Computed values

Sr-122 (SrFe₂As₂) (I4/mmm) by PBE (remark: doubtful) => unit cell volume (10 atoms) 182.8 Å³, volume per atom 18.28 Å³
Ca2YAlO5 (Ima2) by r2SCAN => unit cell volume (Z = 4) 432.0 Å³
Rb3LaCl6 (C2/m) by r2SCAN => unit cell volume (20 atoms) 747.0 Å³
Ba₂PtSi (Cmcm) by r2SCAN => unit cell volume (16 atoms) 448.0 Å³, volume per atom 28.00 Å³
Hg2Zn3O5 (Cmc21) by r2SCAN+rVV10 => unit cell volume (40 atoms) 546.8 Å³
MgHg₃Ti₂Se₈ (C2) by PBE => unit cell volume 808.5 Å³, number of formula units Z 2, volume per atom 28.88 Å³
Ag₄CuZn₅ (P4/mmm) by r2SCAN => unit cell volume (Z = 1) 148.9 Å³
Ti₂W₅ (Fmmm) by PET-OMat-S (machine-learned potential) => unit cell volume (28 atoms) 453.6 Å³
SrNdPt₄ (F4̄3m) by r2SCAN => unit cell volume 470.6 Å³, number of atoms in the cell 24
HfNbSiGe (Pmm2) by PBE => unit cell volume (8 atoms) 140.0 Å³
pentacopper silicide (Cu₅Si) (P6̄2m) by mBEEF => unit cell volume 68.53 Å³, number of atoms in the cell 6
Sc4ZrN5 (I4/m) by r2SCAN+rVV10 => unit cell volume (Z = 2) 228.4 Å³